{"compound": "lithium gallium diselenide", "space_group": "No. 33", "method": "r²SCAN", "phonon frequency ω of the mode with the highest Raman intensity [cm-1]": 165, "Raman peak area percent (strongest line)": 46, "scattering efficiency of the strongest Raman line [×10⁻⁹ per cm per sr]": 730, "summed Raman efficiency ΣS_i (all peaks) [×10⁻⁹ per cm per sr]": 1600, "average high-frequency dielectric constant ε∞": 5.28}
{"compound": "Hf4MnN2", "space_group": "No. 63", "method": "r²SCAN", "computed band gap Eg [eV]": 0.00}
{"compound": "Ho2Pd2Pb", "space_group": "No. 127", "method": "r²SCAN", "interband contribution to ε2 at 3 eV": 15, "interband contribution to ε2 at 5 eV": 6.6}
{"compound": "BaCa2Ti2H14", "space_group": "No. 139", "method": "r2SCAN with spin–orbit coupling", "intrinsic Seebeck coefficient at 900 K [uV/K]": 63}
{"compound": "KAgY2F8", "space_group": "No. 47", "method": "r2SCAN shifted to the HSE06 gap", "static refractive index n(0)": 1.52, "high-frequency dielectric constant": 2.31, "optical constant n at 589 nm": 1.53, "Δn (long-wavelength limit)": 0.004, "birefringence at 589 nm": 0.004, "νd": 85}
{"compound": "laitakarite (Bi4Se3)", "space_group": "R-3m", "method": "r2SCAN+rVV10", "net spin moment [μB/atom]": 0.00}
{"compound": "plutonium(IV) bromide", "space_group": "No. 12", "method": "r2SCAN+rVV10 shifted to the HSE06 gap", "computed absorption onset energy minus bandgap [eV]": 0.28, "photon energy hν at the 10 per micron onset of direct absorption [eV]": 1.83, "α_direct at λ = 589 nm [per μm]": 15, "ideal solar conversion efficiency of a 0.5 micron thick PV cell without phonon-assisted absorption [%]": 24.5}
{"compound": "Ba2GaGeAs", "space_group": "P21/m", "method": "r2SCAN+rVV10", "CIE L*": 68, "a* coordinate in CIELAB color space": 0.00, "CIELAB b*": 1, "C*": 1}
{"compound": "Ag2ScAlSe4", "space_group": "No. 31", "method": "r2SCAN+rVV10", "conduction-band effective mass along a [m_e]": 1.2, "electron effective mass along c [m_e]": 1.5, "electron effective mass along [010] [m_e]": 4.2}
{"compound": "Rb2CeBr4F2", "space_group": "No. 12", "method": "HSE", "computed band gap Eg [eV]": 2.37}
{"compound": "PdPt3Se8", "space_group": "R-3m", "method": "r2SCAN with spin–orbit coupling", "remark": "The undoped crystal's own electrons and holes change the coefficient by 10 μV/K or more up to 10²⁰ per cm³ at 300 K, up to 10²⁰ at 600 K and up to 10²¹ at 900 K, and the second set's often at heavier doping and lower temperature too. Those values, of which some even have their sign reversed, hang on the overlap, and on giving electrons and holes the same relaxation time. r2SCAN can close a real gap. HSE06 gives these bands a gap of 0.06 eV", "a-axis electrical conductivity per relaxation time σ/τ of the undoped material at room temperature [×10¹⁸ per Ω m s]": 6.7, "a-axis electrical conductivity per relaxation time σ/τ of the undoped material at 600 K [×10¹⁸ per Ω m s]": 11, "a-axis electrical conductivity per relaxation time σ/τ of the undoped material at 900 K [×10¹⁸ per Ω m s]": 17, "conductivity-to-relaxation-time ratio (undoped, c direction, 300 K) [×10¹⁸ per Ω m s]": 9.9, "conductivity-to-relaxation-time ratio (undoped, c direction, 600 K) [×10¹⁸ per Ω m s]": 14, "conductivity-to-relaxation-time ratio (undoped, c direction, 900 K) [×10¹⁸ per Ω m s]": 18}
{"compound": "CsTmZnSe3", "space_group": "No. 63", "system": "F substitutional on Se (FSe), site 8f at 0 0.38 0.56", "method": "r2SCAN+rVV10 with HSE06 band edges", "emission FWHM at room temperature for hole capture in charge state -1 [eV]": 0.52}
{"compound": "Li2MgIn", "space_group": "No. 225", "method": "BEEF-vdW", "volume [A^3/atom]": 19.0}
{"compound": "Ba2MnTiSe6", "space_group": "P-3m1", "method": "HSE", "computed band gap Eg [eV]": 0.10}
{"compound": "CrHfTaO6", "space_group": "P42nm", "method": "r2SCAN+U", "remark": "without LO-TO splitting", "ω_max(Γ) [cm-1]": 837}
{"compound": "GaIrS (011)", "space_group": "No. 31", "system": "terminated by a half layer of S over Ga", "method": "r²SCAN", "vacuum work function [eV]": 4.41}
{"compound": "Ba2Nb2O7", "space_group": "C2/m", "method": "r²SCAN", "total (electronic + ionic) dielectric constant": 8.0}
{"compound": "C6H6N4Ni", "space_group": "Pbcn", "method": "r2SCAN+rVV10", "Ni-site Vzz [×10²¹ V/m²]": -15.0, "asymmetry parameter of the electric field gradient at Ni": 0.02, "Ni NQCC (absolute value) [MHz]": 58.7, "highest ν_NQR(Ni) [MHz]": 29.4}
{"compound": "Pt2Se3", "space_group": "R-3m", "method": "optB86b-vdW", "computed band gap Eg [eV]": 0.00}
{"compound": "ZnZrNb2O8", "space_group": "No. 3", "system": "N substitutional on O (NO), site 2e at 0.28 0.8 0.81", "method": "HSE", "remark": "further charges may be stable", "trap level Et − Ev (+/3+) [eV]": 1.77, "trap depth Ec − Et (+/3+) [eV]": 3.09, "trap level Et − Ev (-/+) [eV]": 2.07, "trap depth Ec − Et (-/+) [eV]": 2.79}
{"compound": "La2Ir4As3P", "space_group": "No. 115", "method": "r²SCAN", "remark": "metallic, and in good metals electrons carry most of the heat", "K/G": 2.24, "longitudinal wave velocity [km s⁻¹]": 4.75, "vt [km s⁻¹]": 2.51, "average sound velocity [km s⁻¹]": 2.81, "Debye temperature [K]": 317, "minimum lattice thermal conductivity [W m-1 K-1]": 0.78}
{"compound": "Ag25Bi3O18", "space_group": "No. 147", "method": "r²SCAN", "compression modulus [GPa]": 86}
{"compound": "Nd4FeOS6", "space_group": "No. 186", "method": "r2SCAN and HSE06", "high-frequency dielectric constant": 6.56, "vibrational part of the static dielectric constant": 13.3, "refractive index": 2.56, "double refraction": 0.040, "normal-incidence reflectivity from ε∞": 0.192, "electronic polarizability volume [Å³ per formula unit]": 39.4}
{"compound": "NbIrS4", "space_group": "No. 31", "system": "p-type transport", "method": "r2SCAN with spin–orbit coupling", "remark": "The undoped crystal's own electrons and holes change the coefficient by 10 μV/K or more up to 10¹⁸ per cm³ at 300 K, up to 10²⁰ at 600 K and up to 10²⁰ at 900 K, and the second set's often at heavier doping and lower temperature too. Those values, of which some even have their sign reversed, hang on the gap, and on giving electrons and holes the same relaxation time. r2SCAN usually makes a gap too narrow. HSE06 gives these bands a gap of 0.85 eV", "thermopower S with 1e+18 carriers/cm³ at room temperature [uV/K]": 589, "thermopower S with 1e+19 carriers/cm³ at room temperature [uV/K]": 420, "thermopower S with 1e+20 carriers/cm³ at room temperature [uV/K]": 221, "thermopower S with 1e+21 carriers/cm³ at room temperature [uV/K]": 27}
{"compound": "MgTi2O4", "space_group": "No. 88", "observed": "MgTi2O4 (spinel, Fd-3m): density = 4.05 g/cm³ (pycnometry)", "method": "r2SCAN+U", "modulus of rigidity (G) [GPa]": 65.7, "Young's modulus E [GPa]": 174, "Poisson ratio (ν)": 0.32, "mass density [g/cc]": 3.89, "bulk modulus (K) [GPa]": 162, "elastic anisotropy index Aᵁ": 0.33}
{"compound": "BaSmCuS3", "space_group": "Cmcm", "method": "r²SCAN", "remark": "4f levels left out", "hydrostatic pressure coefficient of the energy gap [meV/GPa]": -15.2, "computed change in band gap per unit volumetric strain [eV]": 0.85, "computed derivative of the smallest direct gap with respect to ln V [eV]": -0.05, "bulk modulus (K) [GPa]": 55.5}
{"compound": "LaMnO4", "space_group": "No. 141", "method": "r2SCAN+U", "root-mean-square displacement of lanthanum along the c axis at 298 K [Å]": 0.063, "298 K rms displacement ⟨u_⊥c²⟩^(1/2) of lanthanum atoms [Å]": 0.094, "root-mean-square displacement of manganese along the c axis at 298 K [Å]": 0.059, "298 K rms displacement ⟨u_⊥c²⟩^(1/2) of manganese atoms [Å]": 0.092, "root-mean-square displacement of oxygen along the c axis at 298 K [Å]": 0.088, "298 K rms displacement ⟨u_⊥c²⟩^(1/2) of oxygen atoms [Å]": 0.121}
{"compound": "C7H8MnO7", "space_group": "P3221", "method": "r2SCAN+rVV10 and HSE06", "highest infrared-active longitudinal optical mode frequency [cm-1]": 3806}
{"compound": "P-4m2 InGaAs2(112) [zincblende (110)] on Ia-3 Tm2O3(110)", "method": "r2SCAN+rVV10 with HSE06 band edges", "remark": "4f levels left out", "VBM of the film relative to the substrate [eV]": 2.68, "CBM of the film relative to the substrate [eV]": -2.41}
{"compound": "CoPt (001)/TiO2 (112) [I41/amd] contact", "method": "r2SCAN+rVV10 with HSE06 band edges", "remark": "this method failed a lab check: a barrier's change between two metals on one substrate", "Schottky barrier height for electrons [eV]": 0.365, "Schottky barrier height for holes [eV]": 3.23}
{"compound": "Ba6SeSTe4", "space_group": "C2/m", "method": "GGA-PBEsol", "transverse elastic wave velocity in the polycrystal [km s⁻¹]": 1.947, "Debye temperature from elastic wave velocities [K]": 190.4}
{"compound": "MgAg2Au3", "space_group": "No. 65", "method": "r²SCAN", "elastic modulus c44 [GPa]": 50.2, "elastic modulus c55 [GPa]": 47.9, "elastic modulus c66 [GPa]": 23.5}